Crystal; Space group; Theory; Result
chalcopyrite silver thioaluminate; -; hybrid DFT (HSE06); "conventional cell volume (16 atoms) 341.5 Å³; volume per atom 21.34 Å³"
TlSe-type In₀.₅Ga₀.₅Te; -; hybrid DFT (HSE06); "conventional cell volume 492.5 Å³; number of atoms in the cell 16; volume per atom 30.78 Å³"
CaMg2In8; C2/m; DFT (r2SCAN); "conventional cell volume 548.9 Å³; number of formula units Z 2"
orthorhombic V₆ReMn; No. 65; DFT (r2SCAN); "conventional cell volume (16 atoms) 208.0 Å³; volume per atom 13.00 Å³"